Simulation summary

At the DFT (LDA) level, Ir3Pt in Cmmm shows a cell volume V of 113.5 Å³, a number of formula units Z of 2 and a volume per atom of 14.19 Å³.
According to PET-OMAD-S (machine-learned potential), AgSe4Sr2Y in P2/m has a cell volume V (Z = 1) of 209.7 Å³.
At the PET-OMAD-S (machine-learned potential) level, O2Si in P21/c shows a cell volume V (Z = 16) of 627.2 Å³ and a volume per atom of 13.07 Å³.
According to DFT-r2SCAN, ZrPdHg2 in P4/mmm has a cell volume V (Z = 1) of 79.41 Å³.
At the PET-OMat-S (machine-learned potential) level, Cu3Sn in P63/mmc shows a cell volume V of 116.0 Å³ and a number of atoms in the cell of 8.
According to DFT-r2SCAN, F7ScZr in P1 has a cell volume V of 237.8 Å³ and a number of formula units Z of 2.
At the DFT-r2SCAN level, witherite (BaCO3) in Pnma shows a cell volume V of 305.2 Å³ and a number of formula units Z of 4.
At the PET-OMAD-S (machine-learned potential) level, MgPb3S2Se2 in Pmm2 shows a cell volume V (8 atoms) of 201.4 Å³.
At the PET-MAD-S 1.6 (machine-learned potential) level, CMoNbSi in R3m shows a cell volume V (hexagonal axes) of 161.9 Å³ and a number of atoms in the cell of 12.
According to PET-MAD-S 1.6 (machine-learned potential), MgPo in F-43m has a cell volume V of 292.9 Å³, a number of atoms in the cell of 8 and a volume per atom of 36.61 Å³.
At the vdW-DF level, AgAu5Sn6 in P-3m1 shows a cell volume V of 313.8 Å³ and a number of formula units Z of 1.
According to DFT-r2SCAN, InN4Sc5 in R-3m has a cell volume V (hexagonal axes) of 408.3 Å³ and a number of formula units Z of 3.
At the DFT-r2SCAN level, Al5Mn2Ti in I4/mmm shows a cell volume V (Z = 2) of 232.5 Å³.
At the optB86b-vdW level, AlPd3 in Fm-3m shows a cell volume V (Z = 4) of 234.7 Å³.
At the PET-OMat-S (machine-learned potential) level, CoMn3Ni7Pt in Pmm2 shows a cell volume V (12 atoms) of 140.1 Å³.
According to PET-MAD-S 1.6 (machine-learned potential), Ag2CaSn in Fm-3m has a cell volume V of 342.4 Å³ and a number of atoms in the cell of 16.
According to DFT-r2SCAN, Ge2Hf3 in P4/mbm has a cell volume V (10 atoms) of 186.6 Å³.
At the DFT-r2SCAN level, Ba2LuO6W in P4/mmm shows a cell volume V of 146.7 Å³, a number of atoms in the cell of 10 and a volume per atom of 14.67 Å³.
At the DFT (LDA) level, HfO6SnSr2 in I4/m shows a cell volume V of 260.9 Å³ and a number of atoms in the cell of 20.
According to DFT (LDA), CaO6SrTi2 in P4/mmm has a cell volume V of 112.9 Å³, a number of formula units Z of 1 and a volume per atom of 11.29 Å³.
According to r²SCAN+rVV10, Eu2GaSi in Amm2 has a cell volume V of 208.2 Å³ and a number of atoms in the cell of 8.
At the DFT-PBEsol level, AlNaSi in P4/nmm shows a cell volume V (Z = 2) of 122.9 Å³ and a volume per atom of 20.48 Å³.
According to DFT-r2SCAN, CsIn2P in I41/amd has a cell volume V of 750.9 Å³, a number of atoms in the cell of 16 and a volume per atom of 46.93 Å³.
At the DFT-PBEsol level, TiTa in Cmmm shows a cell volume V of 68.19 Å³ and a number of formula units Z of 2.
At the DFT (LDA) level, Pb4Se5Sn in I4/mmm shows a cell volume V (Z = 2) of 544.8 Å³.
At the r²SCAN+U level, Br6I2NpTl3 in C2/m shows a cell volume V of 977.3 Å³ and a number of formula units Z of 2.
At the r²SCAN+SOC level, IrRhSnTi in I-4m2 shows a cell volume V (Z = 2) of 124.9 Å³ and a volume per atom of 15.62 Å³.
At the r²SCAN+U level, MnO5S in Pnma shows a cell volume V of 303.5 Å³ and a number of formula units Z of 4.
At the PBEsol+U level, MnO3Sr in P63/mmc shows a cell volume V (Z = 2) of 123.7 Å³.
According to DFT-PBE, alpha-MnTe in P63/mmc has a cell volume V of 92.66 Å³ and a number of formula units Z of 2.
According to DFT-r2SCAN, Lu2N3Y in Immm has a cell volume V (12 atoms) of 165.0 Å³.
According to SevenNet-0 (machine-learned potential), AgAl4PtRu2 in R-3m has a cell volume V (hexagonal axes, 24 atoms) of 343.2 Å³.